First-principles data

At the r2SCAN with HSE06 band edges level, H in an interstitial position (H_i) in WO3 [P-421m] (remark: The perfect crystal gains by a distortion that a defect or a carrier set off in another calculation, so it is probably unstable at 0 K, and these numbers are for the undistorted form) shows a transition level below conduction band (+1/0) of 0.01 eV.
At the DFT-r2SCAN level, Ir2TaAl [P4/mmm] shows a shear modulus of 146 GPa, a Young's modulus of 372 GPa, a Poisson ratio of 0.27, a density of 16.8 g/cm³, a hydrostatic bulk modulus of 275 GPa and a universal anisotropy index of 0.14.
At the DFT-HSE06 level, K3ZnF6 [P21/c] shows a theoretical least direct gap of 1.19 eV.
According to DFT-PBEsol, BaPb2F6 [Immm] (7.5 GPa) has a volume of 16 Å³ per atom.